Compound & Symmetry & Method & Result \\
\hline
Hf$_3$TaMn$_8$ & P1 & r²SCAN & Hf 5d orbital occupancy per atom 3.2; occupied Hf 5d band center relative to the Fermi level -1.98 eV; Ta 5d orbital occupancy per atom 4.1; occupied Ta 5d band center relative to the Fermi level -1.91 eV; Mn 3d orbital occupancy per atom 5.7; occupied Mn 3d band center relative to the Fermi level -2.76 eV \\
Ca$_3$PtAl$_3$Ge$_2$ & P$\bar{6}$2m & r²SCAN & Pt 5d orbital occupancy per atom 9.1; occupied Pt 5d band center relative to the Fermi level -3.43 eV; Al 3p orbital occupancy per atom 2.4; occupied Al 3p band center relative to the Fermi level -2.98 eV; Ge 4s orbital occupancy per atom 1.5; occupied Ge 4s band center relative to the Fermi level -8.14 eV \\
Ba$_6$RhPt$_2$Ag & R3 & r²SCAN & Ag 4d orbital occupancy per atom 9.9; occupied Ag 4d band center relative to the Fermi level -4.94 eV \\
EuAgScS$_3$ & C2/m & r²SCAN & Ag 4d orbital occupancy per atom 9.8; occupied Ag 4d band center relative to the Fermi level -4.74 eV; Eu 5d orbital occupancy per atom 1.4; Eu 4f orbital occupancy per atom 6.9; occupied Eu 4f band center relative to the Fermi level -0.18 eV; Sc 3d orbital occupancy per atom 1.6 \\
K$_2$Mn(SeO$_3$)$_2$ & R$\bar{3}$m & r2SCAN+U & O 2p orbital occupancy per atom 5.0; occupied O 2p band center relative to the valence band maximum -3.54 eV \\
Ca$_2$LaMoO$_6$ & P$\bar{1}$ & r2SCAN+U & La 5d orbital occupancy per atom 1.2; occupied La 5d band center relative to the valence band maximum -3.81 eV; La 4f orbital occupancy per atom 0.2; occupied La 4f band center relative to the valence band maximum -2.76 eV; Mo 4d orbital occupancy per atom 3.5; occupied Mo 4d band center relative to the valence band maximum -4.72 eV \\
cordylite (NaBaCe$_2$(CO$_3$)$_4$F) & - & r2SCAN+U & Ba 5p orbital occupancy per atom 6.0; occupied Ba 5p band center relative to the valence band maximum -12.74 eV; Ce 5d orbital occupancy per atom 1.1; occupied Ce 5d band center relative to the valence band maximum -5.75 eV; Ce 4f orbital occupancy per atom 1.2; occupied Ce 4f band center relative to the valence band maximum -0.25 eV \\
ZrRhSn & P-62c & r²SCAN & Zr 4d orbital occupancy per atom 2.9; occupied Zr 4d band center relative to the Fermi level -2.51 eV; Rh 4d orbital occupancy per atom 8.4; occupied Rh 4d band center relative to the Fermi level -2.95 eV; Sn 5s orbital occupancy per atom 1.3; occupied Sn 5s band center relative to the Fermi level -8.38 eV \\
Mg2NiCr3S8 & R-3m & r²SCAN & Ni 3d orbital occupancy per atom 8.5; occupied Ni 3d band center relative to the Fermi level -2.58 eV; Cr 3d orbital occupancy per atom 4.7; occupied Cr 3d band center relative to the Fermi level -2.29 eV; S 3p orbital occupancy per atom 4.9; occupied S 3p band center relative to the Fermi level -3.14 eV \\
SrPt$_3$O$_4$ & Pm$\bar{3}$n & r²SCAN & Pt 5d orbital occupancy per atom 8.4; occupied Pt 5d band center relative to the Fermi level -3.55 eV; O 2p orbital occupancy per atom 5.0; occupied O 2p band center relative to the Fermi level -5.88 eV \\
BaAu$_2$BiAs & P2$_1$/m & r2SCAN+rVV10 & Bi 6p orbital occupancy per atom 3.6; occupied Bi 6p band center relative to the Fermi level -3.09 eV; As 4s orbital occupancy per atom 1.8; occupied As 4s band center relative to the Fermi level -11.16 eV; As 4p orbital occupancy per atom 4.1; occupied As 4p band center relative to the Fermi level -3.38 eV \\
C$_{12}$H$_{12}$N$_4$NiO$_4$ & Fddd & r2SCAN+rVV10 & N 2p orbital occupancy per atom 3.9; occupied N 2p band center relative to the valence band maximum -5.35 eV; H 1s orbital occupancy per atom 0.6; occupied H 1s band center relative to the valence band maximum -6.93 eV \\